First-principles data

[r2SCAN] AgZnIrF₆ in P-31c, #163: hole effective mass in the ab plane = 7.6 m_e, hole effective mass along the c axis = 5.4 m_e
[r2SCAN+rVV10] C₈H₁₂N₂S₂Zn₂ in Cmc2₁, #36: mean Bader charge on nitrogen atoms = -1.16 e, mean Bader charge on hydrogen atoms = 0.17 e, mean Bader charge on zinc atoms = 0.99 e, mean Bader charge on carbon atoms = 0.05 e, mean Bader charge on sulfur atoms = -1.04 e